DFT results

[r2SCAN] In3Al2P5 (R3m): conventional cell volume (hexagonal axes) = 707.7 Å³, number of formula units Z = 3
[revPBE+D3] half-Heusler ErPdSb: unit-cell volume (Z = 4) = 268.1 Å³
[LDA] CdZnSi2Sb3P (P1): volume of the conventional unit cell = 203.0 Å³, number of formula units Z = 1
[PET-MAD-S 1.6 (machine-learned potential)] TiO2 (P3_221): unit-cell volume = 177.7 Å³, number of atoms in the cell = 9, volume per atom = 19.75 Å³